We ran r2SCAN+rVV10 on GaNb4Te4Se4 [F-43m] and found that its quadrupole coupling size (Nb) is 36.6 MHz, its highest NQR line (Nb) is 5.96 MHz, its field gradient Vzz (Te) is 25.1 ×10²¹ V/m², its field gradient's asymmetry (Te) is 0.03, its field gradient Vzz (Se) is -3.30 ×10²¹ V/m² and its field gradient's asymmetry (Se) is 0.13.
When GaAlTe3 [Cc] is calculated with r2SCAN+rVV10 and r2SCAN, the elastic constant (C44) is 16.8 GPa, the elastic constant (C55) is 17.6 GPa, the elastic constant (C66) is 22.1 GPa, the elastic constant (C15) is 7.2 GPa, the elastic constant (C25) is -6.7 GPa and the elastic constant (C35) is -1.1 GPa.
When the titanium tin oxide Ti3SnO8 [P-4m2] is calculated with r2SCAN meta-GGA, the volume is 12 Å³/atom.
When the cesium arsenide Cs3As [P63cm] is calculated with HSE06 hybrid DFT, the calculated widest gap near the Fermi level is 0.509 eV and the calculated gap between filled and empty levels is 0.509 eV.
We ran r2SCAN meta-GGA on CdLiO4P [Pna21] (remark: signs depend on the cell's orientation) and found that its piezoelectric stress coefficient (e15) is -0.02 C/m², its piezoelectric stress coefficient (e24) is -0.17 C/m², its piezoelectric stress coefficient (e31) is -0.11 C/m², its piezoelectric stress coefficient (e32) is -0.98 C/m² and its piezoelectric stress coefficient (e33) is -0.30 C/m².
We ran r2SCAN+rVV10 on zinc-blende AgI(100) on top of chalcopyrite CuInTe2(001), lattice match 3 (remark: not checked against measurements) and found that its valence offset (film less substrate) is -0.60 eV and its conduction offset (film less substrate) is 0.66 eV.
We ran r2SCAN+rVV10 on the hafnium molybdenum nitride Hf3MoN4 [Pmm2] and found that its calculated band gap is 0.0 eV.
We ran r2SCAN+rVV10 on C18H13Br2Cl [C2] and found that its mean electron effective mass is 6.10 m_e.
When AuGa2 on c-BN(110) is calculated with r2SCAN meta-GGA, the interface energy is 3.65 J/m².
We ran HSE06 hybrid DFT on iron incorporated on the magnesium sublattice in copper magnesium vanadium oxide CuMgVO4 [Cmcm] and found that its transition level above valence band (+1/0) is 0.70 eV, its transition level below conduction band (+1/0) is 1.94 eV, its transition level above valence band (0/-1) is 2.32 eV and its transition level below conduction band (0/-1) is 0.32 eV.
When the nickel copper silicide Ni2CuSi [I4/mmm] is calculated with HSE06 hybrid DFT, the density of states within about 0.2 eV of the Fermi level is 0.343 states/eV per atom and the mean Fermi velocity is 7.438 10⁵ m/s.
We ran r2SCAN meta-GGA on intermetallic Ba2AgGa [P4/mmm] and found that its interband ε2 (0.5 eV) is 40, its interband ε2 (0.75 eV) is 58, its interband ε2 (1 eV) is 35, its interband ε2 (1.25 eV) is 17, its interband ε2 (1.5 eV) is 14 and its interband ε2 (2 eV) is 7.3.
We ran r2SCAN+rVV10 on C26H34Br4Ru2 [P-1] and found that its electron mass (at 2° from [110]) is 1.8 m_e, its electron mass (at 9° from [1−1−1]) is 12 m_e and its electron mass (at 13° from [101]) is 20 m_e.
When B10Ba2H2Na2O19 [C2] (for T = 300 K) is calculated with r2SCAN meta-GGA, the median free path (heat carriers) is 23 nm, the median speed (heat carriers) is 3.3 km/s and the median lifetime (heat carriers) is 6.5 ps.
We ran r2SCAN+U on Rb5UO5 [C2/m] and found that its interband ε2 (3 eV) is 0.25 and its interband ε2 (5 eV) is 1.6.
When the strontium yttrium gallium oxide SrYGa3O7 [Cmm2] is calculated with r2SCAN meta-GGA, the energy above hull is 30 meV/atom, the cohesive energy is 5.53 eV/atom and the density is 5.01 g/cm³.
We ran GGA-PBEsol on tin incorporated on the antimony sublattice in scandium titanium bismuth antimonide Sc2Ti2BiSb [I4mm] (1 in every 5 substituted) and found that its density of states within about 0.4 eV of the Fermi level is 1.137 states/eV per atom.
We ran r2SCAN shifted to the HSE06 gap on Er2O4SSi [Cmce] and found that its refractive index at 589 nm (along a) is 2.10, its refractive index at 589 nm (along b) is 2.04 and its refractive index at 589 nm (along c) is 2.04.
We ran r2SCAN+rVV10 on Ga4Te3 [Pnnm] and found that its distance to the next valence band is 0.22 eV.
When Co4Pd [I4/mmm] is calculated with PET-OMat-S (machine-learned potential) (remark: without LO-TO splitting), the highest zone-center phonon frequency is 244 cm-1.
We ran r2SCAN meta-GGA on Mg3Pt4Al [I4/mmm] and found that its volume is 15 Å³/atom.
When C4Hf4NZr4 [C2/m] is calculated with r2SCAN meta-GGA, the density is 9.461 g/cm³, the mean distance to the nearest neighbour is 2.270 Å, the lattice constant a is 11.26 Å, the lattice constant b is 6.606 Å, the lattice constant c is 6.602 Å and the β of the conventional cell is 125.3 °.
When intermetallic Ca2Cu2Sn [Immm] is calculated with r2SCAN meta-GGA, the plasma frequency is 3.20 eV, the rms Fermi velocity is 5.56 ×10⁵ m/s, the resistivity times mean free path is 28.8 ×10⁻¹⁶ Ω m², the lowest plasma frequency is 3.01 eV, the highest plasma frequency is 3.48 eV and the resistivity times mean free path along best axis is 26.5 ×10⁻¹⁶ Ω m².
We ran r2SCAN+rVV10 on Br6ClNb3S [P3m1] and found that its bulk modulus is 34 GPa.
We ran r2SCAN meta-GGA on ScAl3N4 [Cm] and found that its shear modulus is 90 GPa and its Young's modulus is 233 GPa.
We ran r2SCAN meta-GGA on intermetallic HfZnAl [P63/mmc] and found that its wavelength (dip in reflectance) is 460 nm and its reflectance (dip in reflectance) is 44 %.
We ran HSE06 hybrid DFT on C on Si's site in amorphous Si3N4 (remark: this method failed its lab check in oxides; a learned potential made the glass; the carrier often lies away from the defect) and found that its standard deviation over sites of the transition level above valence band (+1/0) is 0.24 eV.
When intermetallic Zr2PdNi3Al2 [P3m1] is calculated with PET-OMat-S (machine-learned potential), the elastic constant C44 is 51.59 GPa, the Poisson's ratio (Hill average) is 0.327, the longitudinal speed of sound in a polycrystal is 5.591 km/s, the transverse speed of sound in a polycrystal is 2.837 km/s and the elastic Debye temperature is 380.9 K.
We ran r2SCAN+rVV10 on intermetallic Sr2PdGa [R3m] and found that its quadrupole coupling size (Ga) is 32.7 MHz and its highest NQR line (Ga) is 16.3 MHz.
When Ca2H3Br [P-3m1] is calculated with HSE06 hybrid DFT, the electronic permittivity is 4.24, the refractive index is 2.06, the birefringence is 0.094, the reflectance below the gap is 0.120 and the electronic polarisability is 11.2 Å³ per formula unit.
We ran r2SCAN meta-GGA on AsLa7N5 [Cmcm] and found that its formation energy is -1.5 eV/atom.
When AlIn3Se4 [Pm-3m] is calculated with PET-OMat-S (machine-learned potential), the lowest optical phonon at the zone centre (negative if imaginary) is -28.16 cm⁻¹.